r²SCAN+U run on FeTiF7 (space group Imma) finished: unit cell volume (Z = 4) = 523.1 Å³
HSE06 run on KLaCuWO6 (space group P21/m) finished: unit cell volume (Z = 2) = 268.4 Å³
PBE run on Ti3PtAl4 (space group Pm) finished: unit cell volume = 126.9 Å³, number of formula units Z = 1
r²SCAN+U run on LiScCr2O8 (space group I-4m2) finished: unit cell volume (24 atoms) = 276.0 Å³, volume per atom = 11.50 Å³
PBEsol run on YBO3 (yttrium borate) (space group Pm-3m) finished: unit cell volume = 40.87 Å³, number of formula units Z = 1
r²SCAN+U run on K2Na4Fe2O5 (space group P42/mnm) finished: unit cell volume = 419.6 Å³, number of formula units Z = 2, volume per atom = 16.14 Å³
PET-OMat-S (machine-learned potential) run on SrAuAs (space group P-6m2) finished: unit cell volume = 229.9 Å³, number of atoms in the cell = 9
r2SCAN run on Y4NiCu3Si4 (space group Pm) finished: unit cell volume = 212.4 Å³, number of atoms in the cell = 12